We ran DFT (r2SCAN) on Ti4NiC2 [Cmcm] and found that its incompressibility is 195 GPa. When Ti2Mn2Sn [Cmmm] is calculated with DFT (r2SCAN), the normalized volume derivative of the magnetic moment, (V/M)(dM/dV) is 1.28 and the hydrostatic bulk modulus is 68.6 GPa. We ran DFT (r2SCAN) on Ba6Ru3O12Cl2 [P-3m1] and found that its energy above the convex hull is 11 meV per atom, its crystal binding energy relative to isolated atoms is 5.27 eV per atom and its volumetric mass density is 5.21 g cm⁻³. We ran r²SCAN+rVV10 with HSE06 band edges on Pnma strontium zirconate (010)/C2/m gallium oxide (100) and found that its VBO (film − the substrate) is -0.0567 eV and its CBO (film − the substrate) is 1.08 eV. We ran DFT (r2SCAN) on Hf<sub>6</sub>Fe<sub>16</sub>Si<sub>7</sub> [Fm-3m] and found that its cell volume per atom is 13.3 Å³/atom. When C<sub>3</sub>H<sub>7</sub>O<sub>2</sub>N [P-1] is calculated with r²SCAN+rVV10, the elastic tensor component C<sub>11</sub> is 32.2 GPa, the elastic tensor component C<sub>12</sub> is 8.3 GPa, the elastic tensor component C<sub>13</sub> is -0.2 GPa, the elastic tensor component C<sub>22</sub> is 26.7 GPa, the elastic tensor component C<sub>23</sub> is 11.3 GPa and the elastic tensor component C<sub>33</sub> is 16.3 GPa. When CaGaAl [P6<sub>3</sub>mc] is calculated with DFT (r2SCAN), the ⟨q<sub>Bader</sub>⟩(Ca) is 1.30 e, the ⟨q<sub>Bader</sub>⟩(Ga) is -1.65 e and the ⟨q<sub>Bader</sub>⟩(Al) is 0.34 e. We ran r²SCAN+rVV10 on SrCaCuSb<sub>2</sub> [Cmc2<sub>1</sub>] and found that its worst-axis ρ<sub>0λ</sub> is 64.2 ×10⁻¹⁶ Ω m². When Rb<sub>4</sub>Ag<sub>2</sub>SbAs [Amm2] is calculated with r²SCAN+rVV10, the density-of-states mass of conduction electrons is 0.54 m_e, the effective conduction band density of states (300 K) is 9.9e+18 per cm³, the energy offset of the second conduction band from the first is 0.11 eV, the m<sub>h</sub>* is 3.5 m_e, the valence-band density-of-states effective mass is 7.2 m_e and the effective DOS N<sub>v</sub> (T = 300 K) is 4.9e+20 per cm³. We ran r²SCAN+rVV10 on La<sub>2</sub>GeI<sub>2</sub> [P-3m1] and found that its La RMS displacement per axis at 298 K is 0.094 Å, its Ge RMS displacement per axis at 298 K is 0.096 Å and its I RMS displacement per axis at 298 K is 0.120 Å. We ran r²SCAN+U on NiVSbO<sub>6</sub> [P-31c] and found that its elastic tensor component C<sub>11</sub> is 321 GPa, its elastic tensor component C<sub>12</sub> is 155 GPa, its elastic tensor component C<sub>13</sub> is 81.5 GPa, its elastic tensor component C<sub>33</sub> is 189 GPa, its elastic tensor component C<sub>44</sub> is 59.7 GPa and its elastic tensor component C<sub>15</sub> is -2.9 GPa. When Mn<sub>5</sub>As<sub>4</sub> [I4/m] is calculated with DFT (r2SCAN), the shortest Mn–As bond length is 2.51 Å.